First-principles data

With r2SCAN meta-GGA, we obtain for TcAc2LiO6 (P21/c, #14) an electrons per atom (filled shells, Ac 6d) of 1.0, a band centre from the valence band top (filled shells, Ac 6d) of -4.01 eV, an electrons per atom (filled shells, Ac 5f) of 0.4, a band centre from the valence band top (filled shells, Ac 5f) of -3.51 eV, an electrons per atom (filled shells, Tc 4d) of 4.5 and a band centre from the valence band top (filled shells, Tc 4d) of -4.41 eV.
Calculations on GaAlP2 (P-4m2) (at 300 K) with r2SCAN meta-GGA yield a median free path (heat carriers) of 330 nm, a median speed (heat carriers) of 3.5 km/s and a median lifetime (heat carriers) of 91 ps.
Calculations on fcc Ag(110)/post-perovskite CaPtO3(110) with r²SCAN+rVV10 (remark: this method failed a lab check: work of separation) yield a work of separation of 2.01 J/m².
Calculations on MoPt2-type Pt2W with r2SCAN meta-GGA yield a phonon energy below which half of the resistivity at 77 K lies of 13 meV.
With r2SCAN meta-GGA, we obtain for GdB3O6 (Cc, #9) (remark: without LO-TO splitting) a top optical phonon of 1501 cm⁻¹.
Calculations on Al3Ho (R-3m, #166) with r2SCAN meta-GGA yield an interband ε2 (3 eV) of 22 and an interband ε2 (5 eV) of 7.7.
Calculations on In2Rh4NbTa3 (Amm2, #38) (+1.6% biaxial (010) strain at constant perpendicular cell length) with HSE06 hybrid DFT yield a calculated band gap of 0.00 eV.
Calculations on electrons in SnS (P-1) with HSE06+SOC yield a highest power factor over relaxation time (300 K) of 10 ×10¹⁰ W/(m K² s), a highest power factor over relaxation time (600 K) of 32 ×10¹⁰ W/(m K² s) and a highest power factor over relaxation time (900 K) of 55 ×10¹⁰ W/(m K² s).